SrZrAs2 in R-3m by derived from r²SCAN and from the RPA on formation and cohesion (on r²SCAN's orbitals) -> absolute deviation of the functional's formation energy E_f from the RPA value 0.11 eV per atom